Simulation summary

Q: What does r²SCAN give for Rb$_2$AgRuBr$_6$ [P$\bar{3}$m1]?
A: The conventional cell volume is 327.7 Å³, the number of formula units Z is 1 and the volume per atom is 32.77 Å³.

Q: What does PBEsol give for Au2NiGa [I4/mmm]?
A: The volume of the conventional unit cell (Z = 2) is 117.4 Å³ and the volume per atom is 14.68 Å³.

Task: estimate the r²SCAN result for Re3B4C [P-6m2].
Answer: volume of the conventional unit cell (Z = 1) 74.24 Å³

Q: What does HSE06 give for TiIrCoAl [F-43m]?
A: The conventional cell volume (Z = 4) is 216.7 Å³.

Q: What does vdW-DF2 give for SrCdOTe [P6$_3$mc]?
A: The cell volume V is 226.3 Å³ and the number of atoms in the cell is 8.

Task: estimate the r²SCAN result for SrPdAu$_4$ [Amm2].
Answer: unit cell volume (12 atoms) 248.3 Å³

Q: What does HSE06 give for TiBAsO6 [P-1]?
A: The cell volume (Z = 2) is 197.3 Å³ and the volume per atom is 10.96 Å³.

Q: What does r²SCAN give for Ag$_5$Se$_3$ [P$\bar{1}$]?
A: The volume of the conventional unit cell (16 atoms) is 345.6 Å³.

Q: What does r²SCAN give for LiPb$_2$MnO$_6$ [R3]?
A: The unit cell volume (hexagonal axes) is 356.7 Å³ and the number of formula units Z is 3.

Q: What does LDA give for SnTiMoTe$_6$ [Cm]?
A: The cell volume V is 475.7 Å³, the number of atoms in the cell is 18 and the volume per atom is 26.43 Å³.

Task: estimate the revTPSS result for KIn(TeO3)2 [Pnma].
Answer: unit-cell volume (40 atoms) 650.0 Å³ and volume per atom 16.25 Å³

Q: What does r²SCAN give for CaAs2O4 [P42/mbc]?
A: The conventional cell volume (Z = 4) is 483.8 Å³ and the volume per atom is 17.28 Å³.

Task: estimate the PBEsol result for Y$_4$MnRe$_5$Ni$_2$Si$_8$ [I$\bar{4}$2m].
Answer: volume of the unit cell (40 atoms) 643.1 Å³ and volume per atom 16.08 Å³

Task: estimate the r2SCAN+SOC result for MgYZn$_2$In [F222].
Answer: cell volume V 415.6 Å³, number of atoms in the cell 20 and volume per atom 20.78 Å³

Task: estimate the WC result for TiMoSi4 [P4/mmm].
Answer: unit cell volume 82.17 Å³, number of atoms in the cell 6 and volume per atom 13.69 Å³

Task: estimate the r2SCAN+U result for Ba$_6$Ni$_5$O$_{16}$ [Cm].
Answer: unit cell volume 789.5 Å³ and number of formula units Z 2